First-principles data

- BaThWN4 (P21/m): r²SCAN conventional cell volume (14 atoms) 267.5 Å³, volume per atom 19.11 Å³